{"formula": "KTaS3", "sg": "Cmcm", "xc": "r2SCAN+rVV10", "total spin moment [μB/formula unit]": 0.00}
{"formula": "trigonal KYbAu₂Sb₂", "sg": "P-3m1", "xc": "r2SCAN+rVV10", "remark": "the magnetic order is undecided", "net magnetic moment [μB per formula unit]": 0.40}
{"formula": "tetragonal La₁₂Y₃In", "sg": "P4/mmm", "xc": "r2SCAN", "net magnetic moment [μB/formula unit]": 0.00}
{"formula": "tetragonal DyNi₂Ge₂", "sg": "I4/mmm", "xc": "r2SCAN", "remark": "4f moments left out", "total spin moment per formula unit [μB]": 0.00}